First-principles data

Sr2YAlAg2Se6 (#8) by DFT (r2SCAN) -> elastic Debye temperature 246.4 K